{"formula": "Sc2Se2S", "sg": "C2/m", "case": "vacant sulfur site (VS)", "xc": "r2SCAN with HSE06 band edges", "remark": "further charges may be stable", "trap level E_t − E_v (2+/1+) [eV]": 1.48, "trap depth E_c − E_t (2+/1+) [eV]": 0.05, "trap level E_t − E_v (1+/0) [eV]": 1.52, "trap depth E_c − E_t (1+/0) [eV]": 0.01}
{"formula": "TlTaS3", "sg": "Pnma", "xc": "r2SCAN+rVV10", "bulk modulus B [GPa]": 40}
{"formula": "Mg8SnBi2", "sg": "C2/m", "xc": "r²SCAN", "stiffness matrix element C46 [GPa]": -1.5}
{"formula": "BaMnP2S8", "sg": "P-3", "case": "T/K = 600", "xc": "r²SCAN", "frequency below which phonons contribute 50% of κ_L [cm⁻¹]": 44, "frequency below which phonons contribute 90% of κ_L [cm⁻¹]": 213}
{"formula": "Ag6ClF7", "sg": "R3", "xc": "r²SCAN", "formation energy relative to the convex hull [meV/atom]": 40, "cohesive energy per atom [eV per atom]": 2.89, "calculated density [g/cc]": 6.25}
{"formula": "TiMnAu6", "sg": "C2/m", "xc": "r²SCAN", "bulk modulus B [GPa]": 152}
{"formula": "YScW2N6", "sg": "C2/c", "xc": "r²SCAN", "minimum W–N interatomic distance [Å]": 1.78, "minimum Sc–N interatomic distance [Å]": 2.18, "minimum Y–N interatomic distance [Å]": 2.27}
{"formula": "Sr2Ge", "sg": "Fm-3m", "case": "at 300 K", "xc": "r²SCAN", "median phonon MFP for thermal transport [nm]": 24, "median group velocity v_g of the heat carriers [km/s]": 2.5, "median lifetime of heat-carrying phonons [ps]": 9.4}
{"formula": "ZnGa4P4S", "sg": "R3m", "case": "biaxially strained by +1.5% in the (11-20) plane, cell otherwise fixed", "xc": "r²SCAN", "ε(0)": 11.3}
{"formula": "FeNiP", "sg": "P4/nmm", "xc": "r²SCAN", "average Bader volume of Fe [Å³]": 10.3, "average Bader volume of Ni [Å³]": 9.6, "average Bader volume of P [Å³]": 14.3}
{"formula": "Ca5PbBr12", "sg": "C2/m", "xc": "r2SCAN shifted to the HSE06 gap with spin–orbit coupling", "refractive index extrapolated to infinite wavelength": 1.86, "clamped-ion dielectric permittivity ε(∞)": 3.47, "refractive index n (λ = 589 nm)": 1.92, "long-wavelength Δn": 0.050, "birefringence Δn at 589 nm": 0.056, "Abbe's number": 23}
{"formula": "Ca6MgCd3Ga2", "sg": "I4mm", "xc": "optB86b-vdW", "remark": "doubtful: it includes the strain energy of another functional's geometry", "formation enthalpy [eV per atom]": -0.38}